Computed values

Na2TiSb2Se6 in C2/m by r2SCAN+rVV10 shifted to the HSE06 gap => refractive index at 589 nm (along b) 1.73, refractive index at 589 nm (along a) 1.87, refractive index at 589 nm (perpendicular to the ab plane) 3.12